Simulation summary

According to r²SCAN, the (102) surface of Ba2InO3F (space group P4/nmm) (ending in O over In (out of InO), half a plane of Ba, O, O (out of InO) and F) has an E$_{surf}$ of 0.79 J m⁻².
According to r²SCAN+rVV10, the (111) surface of CaAg6Ge2 (space group P4/mmm) (remark: perhaps lowered by a distortion) has an E$_{surf}$ of 1.09 J m⁻².
At the r²SCAN level, the (116) ThMn$_2$B$_2$ surface (space group I4/mmm) (remark: perhaps lowered by a distortion) shows an E$_{surf}$ of 1.89 J m⁻².
According to r²SCAN, the (011) SrYCuSe$_2$S surface (space group Cmcm) (terminated by Cu over Se) has an E$_{surf}$ of 0.52 J m⁻².